When VNi6Pd in P4/mmm is calculated with r²SCAN, the absorption of a small sphere in water (400 to 700 nm) is 10 μm²/μm³ and the absorption of a small sphere in water (700 to 1350 nm) is 2.3 μm²/μm³. We ran r²SCAN on Ca2AuZn7 in P-4m2 and found that its absorption of a small sphere in water (400 to 700 nm) is 27 μm²/μm³ and its absorption of a small sphere in water (700 to 1350 nm) is 2.7 μm²/μm³. When TiVGeN in P-3m1 is calculated with r²SCAN, the absorption of a small sphere in water (400 to 700 nm) is 17 μm²/μm³ and the absorption of a small sphere in water (700 to 1350 nm) is 5.1 μm²/μm³. When VZn2 in I4/mmm is calculated with r²SCAN, the absorption of a small sphere in water (400 to 700 nm) is 10 μm²/μm³ and the absorption of a small sphere in water (700 to 1350 nm) is 4.6 μm²/μm³. We ran r²SCAN on Mg4Pd5Cu in P4/mmm and found that its absorption of a small sphere in water (400 to 700 nm) is 27 μm²/μm³ and its absorption of a small sphere in water (700 to 1350 nm) is 4.1 μm²/μm³. We ran r2SCAN+rVV10 on La5Bi4Se in Immm and found that its absorption of a small sphere in water (400 to 700 nm) is 11 μm²/μm³ and its absorption of a small sphere in water (700 to 1350 nm) is 3.4 μm²/μm³. When HfNiSi in Pnma is calculated with r²SCAN, the absorption of a small sphere in water (400 to 700 nm) is 13 μm²/μm³ and the absorption of a small sphere in water (700 to 1350 nm) is 3.8 μm²/μm³. When SrRh3Si2 in Imma is calculated with r²SCAN, the absorption of a small sphere in water (400 to 700 nm) is 21 μm²/μm³ and the absorption of a small sphere in water (700 to 1350 nm) is 5.3 μm²/μm³.